palladium tin silicide (Pd6Sn2Si) (space group #189)
functional: DFT-r2SCAN
heat of formation: -0.6 eV per atom

Ba5PtSe4 (space group I4/mmm)
functional: r2SCAN+rVV10
theoretical smallest direct gap including spin–orbit coupling (SOC): 1.40 eV